Calculated properties

Q: What does r2SCAN+rVV10 give for RbTlAg2Cl4 [I222]?
A: The electron density-of-states effective mass is 1.1 m₀, the effective density of states in the conduction band at 300 K is 3.1e+19 cm⁻³, the energy separation to the next conduction band is 1.42 eV, the hole effective mass mh* is 0.70 m₀, the mdh* is 0.86 m₀ and the VB effective density of states at 300 K is 2e+19 cm⁻³.

Q: What does r2SCAN+rVV10 give for ZnInCl3 [Cc]?
A: The electron density-of-states effective mass is 4.7 m₀, the effective density of states in the conduction band at 300 K is 2.6e+20 cm⁻³, the energy separation to the next conduction band is 0.06 eV, the hole effective mass mh* is 2.3 m₀, the mdh* is 4.7 m₀ and the VB effective density of states at 300 K is 2.6e+20 cm⁻³.

Q: What does r2SCAN give for Cd3O2F2 [P2_1/c]?
A: The electron density-of-states effective mass is 0.28 m₀, the effective density of states in the conduction band at 300 K is 3.7e+18 cm⁻³, the energy separation to the next conduction band is 4.30 eV, the hole effective mass mh* is 3.8 m₀, the mdh* is 9.1 m₀ and the VB effective density of states at 300 K is 6.9e+20 cm⁻³.

Task: estimate the r2SCAN+rVV10 result for Ra2AsCl [R-3m].
Answer: electron density-of-states effective mass 1.1 m₀, effective density of states in the conduction band at 300 K 2.9e+19 cm⁻³, energy separation to the next conduction band 2.05 eV, hole effective mass mh* 4.6 m₀, mdh* 12 m₀ and VB effective density of states at 300 K 1.1e+21 cm⁻³